First-principles data

NiLiSbO4 [Imma, #74]
functional: r2SCAN+U
cell volume V (28 atoms): 313.3 Å³

strontium zirconium titanium oxide (Sr2ZrTiO6) [Pmm2, #25]
functional: SevenNet-l3i5 (machine-learned potential)
cell volume V: 137.9 Å³
number of formula units Z: 1

MnTlGeO4 [Pnma, #62]
functional: PBE+U
cell volume V (28 atoms): 405.7 Å³

Mg2HgCdSe4 [I-4]
functional: r2SCAN+rVV10
cell volume V: 436.6 Å³
number of formula units Z: 2

V2MoTc [Fm-3m]
functional: r2SCAN
cell volume V (16 atoms): 222.7 Å³

mercury zinc cadmium selenide (Hg2ZnCd3Se6) [P1, #1]
functional: HSE06
cell volume V (12 atoms): 336.9 Å³

titanium zinc tin nitride (Ti4ZnSnN2) [P-6m2, #187]
functional: r2SCAN
cell volume V (Z = 1): 109.2 Å³

KIrS2 [R3m]
functional: MS0
cell volume V (hexagonal axes, Z = 3): 241.8 Å³
volume per atom: 20.15 Å³

Hg2SiTe4 [I-42m, #121]
functional: PBEsol
cell volume V: 462.6 Å³
number of atoms in the cell: 14

PdCaTeO6 [P-31c, #163]
functional: r2SCAN
cell volume V: 232.9 Å³
number of atoms in the cell: 18
volume per atom: 12.94 Å³

cadmium zinc selenide (Cd4Zn3Se7) [R3m, #160]
functional: r2SCAN
cell volume V (hexagonal axes): 1098 Å³
number of formula units Z: 3
volume per atom: 26.14 Å³

Zr4Al5B3 [P-6m2]
functional: HSE12s
cell volume V: 180.6 Å³
number of formula units Z: 1

potassium nickel palladium arsenide (K4NiPdAs4) [C2/m, #12]
functional: PBEsol
cell volume V (20 atoms): 531.5 Å³

manganese technetium fluoride (MnTcF6) [P2/c, #13]
functional: r2SCAN
cell volume V (32 atoms): 433.6 Å³

RbHS [P21/m]
functional: vdW-DF3-opt1
cell volume V (Z = 2): 148.4 Å³
volume per atom: 24.74 Å³

nickel aluminum antimonide (Ni2AlSb) [Pmn2_1, #31]
functional: MACE-MPA-0 (machine-learned potential)
remark: doubtful: it relaxed to a cell whose proportions differ from the given one's by over 8%
cell volume V (Z = 2): 116.7 Å³
volume per atom: 14.59 Å³

Sr-In compound Sr6In5 [Immm, #71]
functional: r2SCAN
cell volume V (22 atoms): 800.1 Å³

niobium iron silicide (Nb2FeSi2) [C2/m, #12]
functional: r2SCAN
cell volume V (20 atoms): 286.0 Å³

CdZn2Se2Te [P3m1]
functional: PBEsol
cell volume V: 312.9 Å³
number of formula units Z: 2

BiLa6P2Se3 [C2/m, #12]
functional: r2SCAN+rVV10
cell volume V (Z = 2): 703.7 Å³

Cd4S2SeTe [R3m, #160]
functional: vdW-DF-cx
cell volume V (hexagonal axes): 675.5 Å³
number of formula units Z: 3
volume per atom: 28.14 Å³

titanium molybdenum bromide (TiMoBr6) [P4_2/m, #84]
functional: r2SCAN+U+rVV10
cell volume V: 488.0 Å³
number of atoms in the cell: 16

normal spinel magnesium indium oxide
functional: PBE
cell volume V (Z = 8): 741.5 Å³

tantalum niobium oxide (TaNbO5) [Pm, #6]
functional: PET-OMat-S+D3(BJ) (machine-learned potential)
cell volume V (7 atoms): 98.91 Å³

nickel monophosphide [Pbca, #61]
functional: PBE
cell volume V: 204.5 Å³
number of formula units Z: 8
volume per atom: 12.78 Å³

ordered Sn0.125Si0.875C [R3m, #160]
functional: SevenNet-0+D3(BJ) (machine-learned potential)
cell volume V (hexagonal axes, 48 atoms): 526.4 Å³

molybdenum nitride (Mo4N3) [I4/mmm, #139]
functional: HSE06
cell volume V (14 atoms): 149.8 Å³

cesium indium bismuth hydride (CsInBiH) [P3m1, #156]
functional: r2SCAN+rVV10
cell volume V (4 atoms): 131.3 Å³

potassium manganese palladium bromide (K2MnPdBr6) [P2_1/c, #14]
functional: r2SCAN+U+rVV10
cell volume V (Z = 2): 562.0 Å³
volume per atom: 28.10 Å³

Ga4Ge3SiSe4 [R-3m]
functional: r2SCAN+D4
cell volume V (hexagonal axes): 1722 Å³
number of atoms in the cell: 72

Li3TaO4 [P2/c]
functional: r2SCAN
cell volume V (Z = 2): 149.0 Å³

Sm3TaN4 [C2/c]
functional: r2SCAN
cell volume V (32 atoms): 454.7 Å³
volume per atom: 14.21 Å³